Computed values

GW (G0W0@r2SCAN) run on As2Te3O11 [P-1] finished: calculated least direct gap = 5.45 eV, quasiparticle weight at valence top = 0.78, quasiparticle weight at conduction bottom = 0.82, calculated band gap with spin-orbit coupling = 5.38 eV, calculated least direct gap with spin-orbit coupling = 5.40 eV
DFT (LDA) run on Co2Zn2Ge [P-3m1], -2.4% uniaxial strain along [11-20] finished: volume = 12.7 Å³ per atom